DFT results

Q: What does r2SCAN give for YAlS3 (space group Pnma)?
A: The unit cell volume (Z = 4) is 384.2 Å³.